Calculated properties

When CaAuZn3 (Cmcm) is calculated with DFT-r2SCAN, the mean Bader basin volume (Ca) is 14.2 Å³, the mean Bader basin volume (Au) is 28.4 Å³ and the mean Bader basin volume (Zn) is 17.8 Å³. When K3CePr2Se6 (C2/m) is calculated with r2SCAN+rVV10, the mean Bader basin volume (K) is 21.6 Å³, the mean Bader basin volume (Ce) is 21.5 Å³, the mean Bader basin volume (Pr) is 20.9 Å³ and the mean Bader basin volume (Se) is 40.7 Å³.